Calculations on Cr2MnK2S6 (space group C2/m) with r2SCAN meta-GGA yield an electron effective mass m* of 2.50 mₑ. With HSE06 + spin-orbit coupling, we obtain for electron transport in CuRbC2 (space group P42/mmc) a largest ratio of power factor to scattering time at 300 K with a thermopower of at least 100 μV/K in magnitude of 3.1 ×10¹⁰ W/(m K² s). With r2SCAN+rVV10 with HSE06 band edges, we obtain for a Se interstitial (Se_i) in Bi2Se3 (space group C2/m) (at the allowed chemical potentials that minimize its formation energy) (remark: further charges may be stable) a defect formation enthalpy with the Fermi energy at midgap of 1.27 eV. Calculations on Au7In2SnBi2 (space group C2/m) with r2SCAN meta-GGA yield a small-sphere absorption in water over the 400–700 nm range of 15 μm²/μm³ and a small-sphere absorption in water over the 700–1350 nm range of 2.5 μm²/μm³. With r2SCAN meta-GGA, we obtain for MgSrSi2P4 (space group I-4) an electronic part of the relative permittivity (ε_el) of 8.95, a phonon contribution to the static permittivity of 5.97, an optical index n of 2.99, a refractive index anisotropy (Δn) of 0.176, an optical reflectivity at photon energies below E_g of 0.249 and an α_e of 30.0 Å³ per formula unit. With r2SCAN meta-GGA, we obtain for NpGdTe4 (space group P4mm) a density of 8.30 g/cm^3, a ΔE vs. competing phases of 23 meV atom⁻¹, a cohesive energy (E_coh) of 4.22 eV per atom and a total density of states (TDOS) at E_F of 0.19 per eV per atom. Calculations on BaNi3V2O10H2 (space group R-3m) with r2SCAN+U yield a shortest O–H bond length of 0.98 angstrom, a shortest V–O bond length of 1.66 angstrom, a shortest Ni–O bond length of 1.95 angstrom and a shortest Ba–O bond length of 2.84 angstrom. With r2SCAN meta-GGA, we obtain for Ba2TaPt4Si3 (space group P-4m2) a heat of formation of -0.76 eV per atom. Calculations on Cs2Pd3S4 (space group Fmmm) (at 600 K) with r2SCAN+rVV10 yield a median velocity of phonons carrying heat along the worst-conducting direction of 1.0 km/s and a median heat-carrier lifetime in the least thermally conductive direction of 10 ps. Calculations on SnRbSbI6 (space group P312) with r2SCAN+rVV10 yield a mean Bader effective charge Q_B of Rb of 0.83 e, a mean Bader effective charge Q_B of Sn of 1.00 e, a mean Bader effective charge Q_B of Sb of 1.09 e and a mean Bader effective charge Q_B of I of -0.49 e. Calculations on electron transport in CuLaCaSe2S (space group Cmcm) with r2SCAN + spin-orbit coupling yield a maximum PF/τ at 300 K of 4.6 ×10¹⁰ W/(m K² s), a maximum PF/τ at 600 K of 12 ×10¹⁰ W/(m K² s) and a maximum PF/τ at 900 K of 21 ×10¹⁰ W/(m K² s). With r2SCAN+rVV10, we obtain for the (001) surface of Ag2HgSnSe2S2 (space group Fmm2) (ending in half a plane of Ag over 2 S and, on the other side, ending in half a plane of Ag over 2 Se) an averaged surface energy E_surf of 0.36 J m-2 and a half the trace of the mean surface stress tensor (tensile positive) of 0.1 N/m. With r2SCAN meta-GGA, we obtain for AuTi3C (space group Pm-3m) (remark: metallic, and in good metals electrons carry most of the heat) an electronic part of the thermal conductivity at 300 K derived from the electrical resistivity via the W–F law of 26 W/mK, a B/G of 1.51, a longitudinal wave velocity of 6.53 km/s, a shear wave velocity of 3.87 km/s, a mean acoustic wave velocity of 4.29 km/s, a characteristic Debye temperature Θ of 524 K and a minimum lattice thermal conductivity κ_min of 1.3 W/mK. Calculations on CuPd4Ca2As3 (space group P-4m2) with r2SCAN meta-GGA yield a mean Bader effective charge Q_B of Ca of 1.46 e, a mean Bader effective charge Q_B of Pd of -0.46 e, a mean Bader effective charge Q_B of Cu of 0.08 e and a mean Bader effective charge Q_B of As of -0.38 e. Calculations on amorphous Zn0.6Y0.4O1.2 on top of AlGaAs2 with r2SCAN with hybrid band edges (remark: a learned potential made the glass; this method failed its lab check) yield a CBO (Zn0.6Y0.4O1.2 relative to AlGaAs2) of -0.25 eV and a VBO (barrier for holes) of 2.708 eV. With r2SCAN meta-GGA, we obtain for a (130) slab of Ga9Ni2Ca3 (space group Immm) (spin-paired calculation) a surface energy per unit area of 1.00 J m-2. With r2SCAN meta-GGA, we obtain for GaPt6Y2B (space group R-3m) an average volume of yttrium atoms by Bader partitioning of 14.8 Å³, an average volume of platinum atoms by Bader partitioning of 21.4 Å³, an average volume of gallium atoms by Bader partitioning of 11.7 Å³ and an average volume of boron atoms by Bader partitioning of 5.2 Å³. Calculations on Al3Fe2Ti3 (space group P-62m) with r2SCAN + spin-orbit coupling yield a spin magnetisation of 0.17 T. Calculations on Zn3Hg3Se4Te2 (space group Cm) with r2SCAN meta-GGA yield a wavenumber of the lowest-lying optical phonon at the Brillouin zone centre (negative if imaginary) of 17.70 cm⁻¹. With r2SCAN meta-GGA, we obtain for a (130) slab of Ca2BiO6As (space group Cmc21) a surface energy per unit area of 0.62 J m-2. With r2SCAN meta-GGA, we obtain for VAgMgO4 (space group I-4) an atomic volume of 15.3 Å3/atom. With r2SCAN+U, we obtain for FeTlP3O9 (space group P1) an average volume of thallium atoms by Bader partitioning of 30.5 Å³, an average volume of iron atoms by Bader partitioning of 9.4 Å³, an average volume of phosphorus atoms by Bader partitioning of 3.0 Å³ and an average volume of oxygen atoms by Bader partitioning of 16.6 Å³. Calculations on BaFeCr2O8 (space group P-1) with r2SCAN+U shifted to the HSE06 gap yield a theoretical absorption onset energy minus bandgap of 0.03 eV, an optical absorption edge at 10 μm⁻¹ (direct transitions only) of 1.67 eV and a photovoltaic efficiency limit of a 0.5 μm film from direct optical transitions of 18.1 %. Calculations on VB (space group Pnma) with r2SCAN meta-GGA yield a number of 3d electrons per vanadium atom in filled states of 3.9, a vanadium 3d band centre (filled states only, Fermi level at zero) of -2.52 eV, a number of 2p electrons per boron atom in filled states of 2.6 and a boron 2p band centre (filled states only, Fermi level at zero) of -4.55 eV. Calculations on Sr2Cu(OH)6 (space group P21/c) with r2SCAN+U yield a density of 3.98 g/cm^3 and a ΔE vs. competing phases of -12 meV atom⁻¹. Calculations on Nb substituting for Ga (NbGa) in non-crystalline InGaZnO4 (⟨…⟩ over sites) with HSE06 hybrid DFT (remark: this method failed its lab check; a learned potential made the glass; only 2 of 6 sites gave a value) yield a transition level (2+/0) above E_v of 3.12 eV and a transition level (2+/0) below E_c of -0.34 eV. With r2SCAN meta-GGA, we obtain for Sn3P4O14 (space group P21/c) a hole mass 6° off [10−1] of 5.1 mₑ, a hole effective mass along [010] of 7.0 mₑ and a hole mass 4° off [101] of 13 mₑ. Calculations on the PbHf0.5Ti0.5O3/BaZr0.5Ti0.5O3 interface, pseudomorphic on BaZr0.5Ti0.5O3(001) with a dielectric-dependent hybrid + spin-orbit coupling (remark: this method failed a lab check: barrier for electrons) yield a CBO (BaZr0.5Ti0.5O3 relative to PbHf0.5Ti0.5O3) of -0.041 eV. With r2SCAN+rVV10, we obtain for P63/mmc LiNbO2(0001) on Pn-3m Cu2O(111) a separation work of 0.939 J m-2, a shortest distance across the interface of 2.08 angstrom and an interface dipole potential of -2.74 eV. With r2SCAN+rVV10, we obtain for C4H10O (space group P1) a conduction-band effective mass at 19° from the normal to the (001) plane of 1.4 mₑ, an effective electron mass at 21° to the b* axis of 2.7 mₑ and an electron effective mass in a direction tilted 18 degrees from the a axis of 4.7 mₑ. With SevenNet-l3i5 (machine-learned potential), we obtain for Cu2ZnGa2S5 (space group Cm) (-1.2% biaxial strain in the (010) plane) an atomic volume of 19.0 Å3/atom. With r2SCAN+U, we obtain for MgMo2O4 (space group Cm) an E_hull of 68 meV atom⁻¹ and a density of 5.70 g/cm^3.